First-principles data

We ran vdW-DF3-opt2 on ordered Sr$_{0.5}$Ca$_{0.5}$F$_2$ (space group R$\bar{3}$m, No. 166) and found that its magnetic moment is 0.00 μB/atom.

When CdF$_3$Na (space group Cmcm, No. 63) is calculated with DFT (r2SCAN), the magnetic moment is 0.00 μB/atom.

We ran DFT (r2SCAN) on PdO2 (space group P42/mnm) (remark: the magnetic order is undecided) and found that its magnetic moment is 0.05 μB/atom.

We ran r²SCAN+U on MgMn3Fe8O16 (space group R3m) and found that its magnetic moment is 0.54 μB/atom.

When AgO$_3$Sb (space group R$\bar{3}$c, No. 167) is calculated with DFT (r2SCAN), the magnetic moment is 0.00 μB/atom.

We ran SCAN on Co$_4$LaZn (space group P$\bar{6}$m2, No. 187) and found that its magnetic moment is 0.87 μB/atom.

When CoV (space group P4/mmm, No. 123) is calculated with DFT (PBE), the magnetic moment is 0.00 μB/atom.

We ran DFT (r2SCAN) on Cr$_3$MoS$_6$ (space group R$\bar{3}$, No. 148) and found that its magnetic moment is 0.00 μB/atom.

When Co$_2$H$_2$Li (space group P$\bar{3}$m1, No. 164) is calculated with DFT (PBEsol) (remark: the magnetic order is undecided), the magnetic moment is 0.00 μB/atom.

When CoWF6 (space group C2) is calculated with r²SCAN+U, the magnetic moment is 0.12 μB/atom.

We ran DFT (r2SCAN) on CFe$_2$SiU (space group Cmcm, No. 63) and found that its magnetic moment is 0.00 μB/atom.

We ran r²SCAN+rVV10 on Br$_6$Rb$_2$Th (space group Fm$\bar{3}$m, No. 225) and found that its magnetic moment is 0.00 μB/atom.

We ran DFT (r2SCAN) on Li$_3$O$_4$RbTi (space group I4/m, No. 87) and found that its magnetic moment is 0.00 μB/atom.

We ran DFT (r2SCAN) on Co$_2$CrH$_2$MnO$_8$ (space group P1, No. 1) and found that its magnetic moment is 0.00 μB/atom.

When NaO$_4$PbRb$_3$ (space group P$\bar{1}$, No. 2) is calculated with DFT (r2SCAN), the magnetic moment is 0.00 μB/atom.

We ran DFT (r2SCAN) on AlAuGeSe$_4$ (space group Pccm, No. 49) and found that its magnetic moment is 0.00 μB/atom.